When MgFe6P4 in P-6m2 is calculated with r2SCAN + SOC, the total spin magnetisation (μ₀M_spin) is 0.52 T.